Calculated properties

LiAcCl4 (I41/a)
functional: r2SCAN+rVV10
mean Bader charge on lithium atoms: 0.91 e
mean Bader charge on actinium atoms: 2.29 e
mean Bader charge on chlorine atoms: -0.80 e